{"formula": "trigonal LaAuZnP2", "sg": "P3m1, No. 156", "xc": "DFT (r2SCAN)", "inverse volume compressibility [GPa]": 81.2}
{"formula": "tetragonal AgAlGeS4", "sg": "I-4, No. 82", "xc": "hybrid DFT (HSE06)", "theoretical electronic band gap [eV]": 3.36}
{"formula": "GaAlN2", "sg": "R-3m", "case": "at 16 GPa", "xc": "hybrid DFT (HSE06)", "theoretical Eg (direct) [eV]": 4.864}
{"formula": "orthorhombic ordered Mg0.5Hg0.5Te", "sg": "Pmn21, No. 31", "case": "-0.75% axial strain in the [010] direction", "xc": "TPSSh", "theoretical electronic band gap [eV]": 1.28}
{"formula": "monoclinic Sr2Mn2SnO8", "sg": "C2/m, No. 12", "xc": "PET-OMat-S+D3(BJ) (machine-learned potential)", "Hill shear modulus [GPa]": 45.52, "Young's modulus (Voigt–Reuss–Hill average) [GPa]": 120.7, "Poisson's ratio (Hill)": 0.325, "polycrystalline longitudinal elastic wave velocity vl [km s⁻¹]": 5.942, "aggregate shear-wave velocity VS [km s⁻¹]": 3.023, "elastic Debye temperature θD [K]": 422.2}
{"formula": "monoclinic NpO2(SO4)", "sg": "P21/c, No. 14", "xc": "DFT (r2SCAN)", "m(Np) [μ_B]": 0.77}
{"formula": "ReTi/a-ZrO2 gate stack", "xc": "DFT (r2SCAN)", "remark": "a learned potential made the glass; this method failed a lab check: effective work function on HfO₂", "effective gate work function φm,eff [eV]": 3.84}
{"formula": "tetragonal SrLaBi", "sg": "P4/nmm, No. 129", "xc": "r2SCAN+rVV10", "real part of the dielectric function at 633 nm": 7.1, "imaginary part of the dielectric constant at a wavelength of 633 nm": 9.4}